* Na4I3Cl in No. 221: GGA-PBEsol volume of the unit cell 245.4 Å³, number of formula units Z 1
* VNi in Pm-3m: r²SCAN+rVV10 unit cell volume 24.63 Å³, number of formula units Z 1
* Ni2Co2Si7Ge in No. 42: PET-OMat-S (machine-learned potential) volume of the conventional unit cell 636.7 Å³, number of formula units Z 4
* Pb2Cs2I2Cl3Br in No. 38: r²SCAN unit cell volume 806.8 Å³, number of atoms in the cell 20, volume per atom 40.34 Å³
* B2 WMo in Pm-3m: r²SCAN unit cell volume (2 atoms) 31.52 Å³, volume per atom 15.76 Å³
* zinc-blende Si0.5Ge0.5: GGA-PBEsol unit cell volume 171.6 Å³, number of atoms in the cell 8
* AuCuCs2I6 in No. 139: r²SCAN conventional cell volume 827.0 Å³, number of formula units Z 2
* Ag2TlPS4 in No. 121: PET-OMat-S (machine-learned potential) unit cell volume 375.6 Å³, number of atoms in the cell 16
* NaSr2CsCl6 in R3: GGA-PBEsol unit cell volume (hexagonal axes, 30 atoms) 965.0 Å³, volume per atom 32.17 Å³
* Al2S3 in No. 148: GGA-PBE unit cell volume (hexagonal axes, 30 atoms) 541.1 Å³
* ScInGa2N4 in C2/m: r²SCAN conventional cell volume 171.9 Å³, number of atoms in the cell 16
* TaGeSi in Fdd2: PET-MAD-S 1.6 (machine-learned potential) conventional cell volume 361.7 Å³, number of formula units Z 8, volume per atom 15.07 Å³
* FeCe8S17 in No. 12: r²SCAN conventional cell volume (Z = 2) 1179 Å³, volume per atom 22.68 Å³
* Pt4IrCo in No. 12: GGA-PBEsol cell volume V (12 atoms) 171.0 Å³
* Nb7ZrN8 in No. 65: r²SCAN cell volume V (32 atoms) 348.9 Å³
* Cu2GeSeTe2 in No. 44: GGA-PBEsol conventional cell volume (Z = 2) 294.6 Å³, volume per atom 24.55 Å³